Simulation summary

| Formula | Symmetry | Theory | Result |
|---|---|---|---|
| Sr3Mg2Cd2La | I4mm | DFT (PBEsol) | unit-cell volume 1024 Å³; number of atoms in the cell 32 |
| CaInBr3 | Pnma | MACE-MPA-0 (machine-learned potential) | unit cell volume 731.8 Å³; number of atoms in the cell 20 |
| Y2RuAl3 | R-3m | r2SCAN meta-GGA | cell volume (hexagonal axes) 344.0 Å³; number of atoms in the cell 18 |
| Sc4AsSe3 | #139 | r2SCAN meta-GGA | cell volume V 328.2 Å³; number of atoms in the cell 16 |